{"formula": "orthorhombic Ag3Sn", "xc": "r2SCAN", "plasma energy [eV]": 6.6, "root mean square Fermi speed [×10⁶ m/s]": 1.11, "coupling weighted logarithmic mean phonon energy [meV]": 9.1, "coupling weighted root mean square phonon energy [meV]": 11, "lambda times mean square phonon energy [meV²]": 39, "phonon energy below which half of lambda lies [meV]": 9.1}
{"formula": "HfRuSb", "sg": "F-43m", "xc": "r2SCAN", "plasma energy [eV]": 4.2, "root mean square Fermi speed [×10⁶ m/s]": 0.36, "states of both spins at Fermi level [per eV per atom]": 1.06, "electron phonon coupling lambda": 0.71, "transport electron phonon coupling": 0.74, "phonon energy below which half of the transport coupling lies [meV]": 16}
{"formula": "eta-carbide W6Ni6C", "xc": "r2SCAN", "plasma energy [eV]": 2.3, "root mean square Fermi speed [×10⁶ m/s]": 0.17, "states of both spins at Fermi level [per eV per atom]": 0.79, "electron phonon coupling lambda": 0.34, "transport electron phonon coupling": 0.35, "phonon energy below which half of the transport coupling lies [meV]": 18}
{"formula": "tetragonal Nb3Au2", "sg": "I4/mmm", "xc": "PBEsol+SOC", "plasma energy [eV]": 4.3, "root mean square Fermi speed [×10⁶ m/s]": 0.42, "states of both spins at Fermi level [per eV per atom]": 0.69, "electron phonon coupling lambda": 0.48, "transport electron phonon coupling": 0.46, "phonon energy below which half of the transport coupling lies [meV]": 19}
{"formula": "D0a TiCu3", "xc": "r2SCAN", "plasma energy [eV]": 3.8, "root mean square Fermi speed [×10⁶ m/s]": 0.33, "coupling weighted logarithmic mean phonon energy [meV]": 17, "coupling weighted root mean square phonon energy [meV]": 21, "lambda times mean square phonon energy [meV²]": 150, "phonon energy below which half of lambda lies [meV]": 18}
{"formula": "PrZn2Al2", "sg": "I4/mmm", "xc": "r2SCAN", "plasma energy (a) [eV]": 5.3, "plasma energy (c) [eV]": 3.8}
{"formula": "orthorhombic La2Rh3Si5", "sg": "Ibam", "xc": "r2SCAN", "plasma energy [eV]": 2.6, "root mean square Fermi speed [×10⁶ m/s]": 0.31, "coupling weighted logarithmic mean phonon energy [meV]": 16, "coupling weighted root mean square phonon energy [meV]": 22, "lambda times mean square phonon energy [meV²]": 310, "phonon energy below which half of lambda lies [meV]": 15}
{"formula": "orthorhombic La2Mg4RuAg", "sg": "Amm2", "xc": "r2SCAN", "plasma energy (a) [eV]": 3.0, "plasma energy (b) [eV]": 3.8, "plasma energy (c) [eV]": 2.2}
{"formula": "Ta2Si", "sg": "I4/mcm", "xc": "PBEsol+SOC", "plasma energy [eV]": 2.8, "root mean square Fermi speed [×10⁶ m/s]": 0.37, "coupling weighted logarithmic mean phonon energy [meV]": 16, "coupling weighted root mean square phonon energy [meV]": 20, "lambda times mean square phonon energy [meV²]": 99, "phonon energy below which half of lambda lies [meV]": 15}
{"formula": "orthorhombic TiTaB2", "sg": "Amm2", "xc": "r2SCAN", "plasma energy [eV]": 5.0, "root mean square Fermi speed [×10⁶ m/s]": 0.53, "coupling weighted logarithmic mean phonon energy [meV]": 37, "coupling weighted root mean square phonon energy [meV]": 50, "lambda times mean square phonon energy [meV²]": 740, "phonon energy below which half of lambda lies [meV]": 36}
{"formula": "orthorhombic CaAu", "sg": "Cmcm", "xc": "r2SCAN", "plasma energy (a) [eV]": 4.1, "plasma energy (b) [eV]": 4.4, "plasma energy (c) [eV]": 6.0}
{"formula": "AuCu3-type ScPd3", "xc": "r2SCAN", "plasma energy [eV]": 4.9, "root mean square Fermi speed [×10⁶ m/s]": 0.48, "coupling weighted logarithmic mean phonon energy [meV]": 13, "coupling weighted root mean square phonon energy [meV]": 16, "lambda times mean square phonon energy [meV²]": 61, "phonon energy below which half of lambda lies [meV]": 14}